Computed values

Mg<sub>3</sub>Mn<sub>4</sub>O<sub>8</sub> in R-3m by r²SCAN+rVV10 -> largest atomic moment 4.15 μB, magnetisation 0.00 T, lead of parallel spins over the best other order -55 meV per magnetic atom
zincblende magnesium sulfide by DFT (PBEsol) -> mean lattice thermal conductivity at 300 K 32.93 W/(m K), mean lattice thermal conductivity at 300 K with a single isotope of each element 34.32 W/(m K)